DFT results

Calculations on a neutral F vacancy in POF [P2_1] (calculated in a cell of 36 atoms) with HSE06+D3 yield a mean outward relaxation of the nearest neighbours around the defect of -0.254 Å and a largest host-atom relaxation distance of 0.267 Å. Calculations on neutral antisite Sc on the Ga sublattice in ScZrCu4Ga2 [P-6m2] (calculated in a cell of 32 atoms) with r²SCAN yield a mean outward relaxation of the nearest neighbours around the defect of 0.047 Å and a largest host-atom relaxation distance of 0.123 Å. Calculations on a neutral Al vacancy (next to 8 Al and 4 V) in VMn2Al5 [I4/mmm] (calculated in a cell of 32 atoms) with r²SCAN (remark: doubtful) yield a mean outward relaxation of the nearest neighbours around the defect of -0.023 Å and a largest host-atom relaxation distance of 0.077 Å. Calculations on a neutral Sc vacancy in ScTi2PtN [I4/mcm] (30-atom cell) with r²SCAN yield a mean outward relaxation of the nearest neighbours around the defect of 0.002 Å and a largest host-atom relaxation distance of 0.112 Å. Calculations on a neutral P vacancy (4-fold site) in Ca2ScRh7P3 [I-4m2] (calculated in a cell of 26 atoms) with r²SCAN yield a mean outward relaxation of the nearest neighbours around the defect of -0.117 Å and a largest host-atom relaxation distance of 0.136 Å. Calculations on a neutral O vacancy (next to 2 Ga and 2 Mg) in Mg2Ga3AlO8 [C2/m] (calculated in a cell of 28 atoms) with r²SCAN yield a mean outward relaxation of the nearest neighbours around the defect of -0.057 Å and a largest host-atom relaxation distance of 0.250 Å. Calculations on a neutral Ag vacancy in MoPt2Ag [P4/mmm] (32-atom cell) with r²SCAN yield a mean outward relaxation of the nearest neighbours around the defect of -0.046 Å and a largest host-atom relaxation distance of 0.141 Å. With r²SCAN, we obtain for a neutral Nb vacancy in potassium hexachloroniobate(IV) (K2NbCl6) [P4/mnc] (calculated in a cell of 36 atoms) a mean outward relaxation of the nearest neighbours around the defect of 0.269 Å and a largest host-atom relaxation distance of 0.625 Å.